Rb3Ca2Br6F (I4/mmm) was studied in r²SCAN+rVV10, where its unit cell volume (Z = 2) equals 828.5 Å³ and its volume per atom equals 34.52 Å³.
Within DFT (PBEsol), HgZn7S6Te2 (P3m1, #156) is found to have a conventional cell volume of 352.1 Å³ and a number of formula units Z of 1.
Within r²SCAN+U, CuCd3Os4O14 (C2) is found to have a cell volume V of 519.6 Å³, a number of atoms in the cell of 44 and a volume per atom of 11.81 Å³.
Within PET-MAD-S 1.6 (machine-learned potential), BaNiPb2 (Cmcm, #63) is found to have a unit cell volume of 453.5 Å³ and a number of formula units Z of 4.
Within r²SCAN+rVV10, rock salt lead polonide is found to have a unit cell volume (8 atoms) of 289.8 Å³ and a volume per atom of 36.22 Å³.
sodium hydride (NaH) (Fm-3m, #225) was studied in r²SCANh, where its unit cell volume equals 110.2 Å³ and its number of atoms in the cell equals 8.
Within LAK, monoclinic dibarium titanate is found to have a volume of the conventional unit cell (Z = 4) of 512.1 Å³.
Within MACE-MPA-0 (machine-learned potential), Hf2ZrWN4 (P3m1, #156) is found to have a unit cell volume of 91.31 Å³ and a number of formula units Z of 1.
MnNi3Ga2 (P-3m1, #164) was studied in DFT (PBEsol), where its cell volume V equals 70.40 Å³ and its number of atoms in the cell equals 6.
Pb3Hg3SeTe2S3 (Cm) was studied in PET-OMAD-S (machine-learned potential), where its unit cell volume equals 711.6 Å³ and its number of formula units Z equals 2.
Within DFT (r2SCAN), BaPtGaSn2 (I4mm, #107) is found to have a cell volume (10 atoms) of 252.4 Å³.
Within GFN1-xTB (tight binding), hexagonal diamond elemental silicon is found to have a unit cell volume of 88.10 Å³, a number of atoms in the cell of 4 and a volume per atom of 22.03 Å³.
TlAg2GaS4 (I-4, #82) was studied in DFT (r2SCAN), where its volume of the unit cell (Z = 2) equals 377.3 Å³.
cobalt disulphide (CoS2) (Pa-3, #205) was studied in r²SCAN+rVV10, where its unit-cell volume (12 atoms) equals 166.8 Å³.
Within r²SCAN+U, Rb2MnBr4 (I4/mmm, #139) is found to have a unit cell volume (Z = 2) of 490.0 Å³ and a volume per atom of 35.00 Å³.
Within DFT (r2SCAN), ZrSeS (P-4m2) is found to have a unit cell volume (24 atoms) of 605.6 Å³.